Computed values

We ran PBEsol, harmonic on Tm2CdGe2 [P4/mbm] and found that its maximum phonon frequency (PBEsol) is 250 1/cm, its most negative imaginary-mode wavenumber calculated with the PBEsol functional (0 if none) is 0 1/cm, its lowest zone-centre optic phonon wavenumber calculated with PBEsol (negative when imaginary) is 50 1/cm, its normalized first moment of the Ge partial phonon DOS (PBEsol) is 165 1/cm, its single-axis r.m.s. vibration amplitude of germanium at 298 K calculated with the PBEsol functional is 0.078 Å and its single-axis r.m.s. vibration amplitude of germanium at 0 K calculated with the PBEsol functional is 0.0399 Å.

We ran PBEsol, harmonic on Fe₂SmBaO₅ [P4/mmm, no. 123] and found that its maximum phonon frequency (PBEsol) is 568 1/cm, its most negative imaginary-mode wavenumber calculated with the PBEsol functional (0 if none) is 0 1/cm and its lowest zone-centre optic phonon wavenumber calculated with PBEsol (negative when imaginary) is 79 1/cm.